First-principles data

Ag1 Cu1 Ga2 O4 [P-6m2], (21-30)-oriented surface / r2SCAN / surface energy per unit area: 1.09 J m⁻²
CuMg7In8F40 [P-1], (01-1) surface / r2SCAN / surface energy per unit area: 0.47 J m⁻²
Cd5Bi2 [R-3m], (10-11) surface / r2SCAN+D4 / surface energy per unit area: 0.40 J m⁻²
MnCo2Ga3 [P4/mmm], (103) surface / r2SCAN / surface energy per unit area: 1.35 J m⁻²
ThWB4 [Cmmm], (131) surface / r2SCAN+rVV10 / surface energy per unit area: 2.57 J m⁻²
Ba2YbSc2S6 [C2/c], (010) surface / r2SCAN / surface energy per unit area: 0.37 J m⁻²
Al2 Pt1 Ru1 [P4/mmm], (101)-oriented surface / r2SCAN / surface energy per unit area: 2.33 J m⁻²
Ga2 Mg3 O8 Sn1 [P2/m], (001)-oriented surface / r2SCAN / surface energy per unit area: 0.43 J m⁻²
As1 Ge1 Sc2 [Cmcm], (101)-oriented surface / r2SCAN / surface energy per unit area: 0.88 J m⁻²
Al1 Ge1 O5 Y1 [Pbam], (100)-oriented surface, terminated by 2 O, with Ge, 2 O, Y and Al2O2 beneath / r2SCAN / surface energy per unit area: 2.06 J m⁻²
B10 Ca5 Rh14 [Fmmm], (113)-oriented surface / r2SCAN / surface energy per unit area: 1.99 J m⁻²
Cr3Rh [Pm-3n], (100) surface, ending in half a plane of Cr over Cr2Rh / r2SCAN / surface energy per unit area: 2.24 J m⁻²